compound	symmetry	functional	calculated minimum direct band gap [eV]	calculated band gap in the presence of spin-orbit coupling [eV]	calculated lowest direct bandgap including spin-orbit interaction [eV]
CsLiIn2Br8	No. 155	HSE	3.99	3.79	3.85